{"compound": "orthorhombic La4BaSb5", "space_group": "Immm", "method": "r2SCAN+rVV10", "calculated band gap in the presence of spin-orbit coupling [eV]": 0.00}
{"compound": "MgSi0.25Ge0.75As2", "space_group": "I-42d", "system": "disordered solid solution", "method": "HSE06 hybrid DFT", "calculated band gap in the presence of spin-orbit coupling [eV]": 1.65}
{"compound": "hexagonal Sn2In3IrLa3", "space_group": "P-62m", "method": "r2SCAN meta-GGA", "calculated band gap in the presence of spin-orbit coupling [eV]": 0.00}
{"compound": "monoclinic In8Mg2Na12Ge2Se5S19", "space_group": "Pm", "method": "HSE06 hybrid DFT", "calculated band gap in the presence of spin-orbit coupling [eV]": 0.80}
{"compound": "Ba2Mg0.25Zn0.75TeO6", "space_group": "Fm-3m", "system": "random alloy", "method": "HSE06 hybrid DFT", "calculated band gap in the presence of spin-orbit coupling [eV]": 2.90, "calculated band-gap bowing [eV]": 0.28}
{"compound": "A15 Nb3Sn", "space_group": "Pm-3n", "measured": "band gap 0 eV (A15, a metal, no gap)", "method": "r2SCAN meta-GGA", "calculated band gap in the presence of spin-orbit coupling [eV]": 0.00}
{"compound": "cubic ZnIrRhTi", "space_group": "F-43m", "method": "r2SCAN meta-GGA", "calculated band gap in the presence of spin-orbit coupling [eV]": 0.00}
{"compound": "Ba24Pt3Ti20O69(CO3)", "space_group": "P3m1", "method": "HSE06 hybrid DFT", "calculated band gap in the presence of spin-orbit coupling [eV]": 3.43}
{"compound": "orthorhombic Sn2RhMg4", "space_group": "Cmmm", "method": "r2SCAN meta-GGA", "calculated band gap in the presence of spin-orbit coupling [eV]": 0.00}
{"compound": "orthorhombic LiCmTi2O6", "space_group": "Pmc21", "method": "r2SCAN meta-GGA", "calculated band gap in the presence of spin-orbit coupling [eV]": 2.05}
{"compound": "orthorhombic Ce2CsTe6", "space_group": "Amm2", "method": "r2SCAN+rVV10", "calculated band gap in the presence of spin-orbit coupling [eV]": 0.00}
{"compound": "tetragonal SnZnBa", "space_group": "P4/nmm", "method": "HSE06 hybrid DFT", "calculated band gap in the presence of spin-orbit coupling [eV]": 0.00}
{"compound": "Ce0.375Zr0.625O2", "space_group": "P42/nmc", "system": "disordered solid solution", "method": "HSE06 hybrid DFT", "calculated band gap in the presence of spin-orbit coupling [eV]": 3.59}
{"compound": "TaZn12", "space_group": "I4/mmm", "method": "r2SCAN meta-GGA", "calculated band gap in the presence of spin-orbit coupling [eV]": 0.00}
{"compound": "rhombohedral Ru4TaZr3", "space_group": "R-3m", "method": "r2SCAN meta-GGA", "calculated band gap in the presence of spin-orbit coupling [eV]": 0.00}
{"compound": "Tl8Bi", "space_group": "I4/mmm", "method": "r2SCAN meta-GGA", "calculated band gap in the presence of spin-orbit coupling [eV]": 0.00}
{"compound": "orthorhombic Np2KSe6", "space_group": "Immm", "method": "r2SCAN+rVV10", "calculated band gap in the presence of spin-orbit coupling [eV]": 0.00}
{"compound": "Pd2Sn", "space_group": "Pnma", "measured": "band gap 0 eV (C37, a metal, no gap)", "method": "r2SCAN meta-GGA", "calculated band gap in the presence of spin-orbit coupling [eV]": 0.00}
{"compound": "orthorhombic ZnPt2Y6", "space_group": "Immm", "method": "r2SCAN meta-GGA", "calculated band gap in the presence of spin-orbit coupling [eV]": 0.00}
{"compound": "CaPt3Al6", "space_group": "P21/m", "method": "r2SCAN meta-GGA", "calculated band gap in the presence of spin-orbit coupling [eV]": 0.00}
{"compound": "rhombohedral Cu3Pt3Ti2", "space_group": "R32", "method": "r2SCAN meta-GGA", "calculated band gap in the presence of spin-orbit coupling [eV]": 0.00}
{"compound": "cubic InNi4Sb12", "space_group": "Im-3", "method": "r2SCAN meta-GGA", "calculated band gap in the presence of spin-orbit coupling [eV]": 0.00}
{"compound": "Sc2TeSe", "space_group": "P-6m2", "method": "r2SCAN meta-GGA", "calculated band gap in the presence of spin-orbit coupling [eV]": 0.00}
{"compound": "CaAu2Al4Si", "space_group": "P4/nmm", "method": "r2SCAN meta-GGA", "calculated band gap in the presence of spin-orbit coupling [eV]": 0.00}
{"compound": "WMn3B4", "space_group": "Pm", "method": "r2SCAN meta-GGA", "calculated band gap in the presence of spin-orbit coupling [eV]": 0.00}
{"compound": "tetragonal Ga2Pt4CrSc", "space_group": "P4/mmm", "method": "r2SCAN meta-GGA", "calculated band gap in the presence of spin-orbit coupling [eV]": 0.00}
{"compound": "monoclinic UPaCe2N4", "space_group": "P2/m", "method": "r2SCAN meta-GGA", "calculated band gap in the presence of spin-orbit coupling [eV]": 0.00}
{"compound": "monoclinic BiPt2BaSb", "space_group": "P21/m", "method": "HSE06 hybrid DFT", "calculated band gap in the presence of spin-orbit coupling [eV]": 0.00}
{"compound": "orthorhombic La2Te4SeS", "space_group": "Amm2", "method": "HSE06 hybrid DFT", "calculated band gap in the presence of spin-orbit coupling [eV]": 0.00}
{"compound": "orthorhombic SnPt3Ni", "space_group": "Pnma", "method": "r2SCAN meta-GGA", "calculated band gap in the presence of spin-orbit coupling [eV]": 0.00}
{"compound": "MoSe1.879Te0.121", "space_group": "R3m", "system": "random alloy", "method": "HSE06 hybrid DFT", "calculated band gap in the presence of spin-orbit coupling [eV]": 1.39, "calculated smallest direct band-gap energy E_g,dir [eV]": 1.86, "calculated band-gap bowing [eV]": -0.12}
{"compound": "WRu4Ga3", "space_group": "R-3m", "method": "r2SCAN meta-GGA", "calculated band gap in the presence of spin-orbit coupling [eV]": 0.00}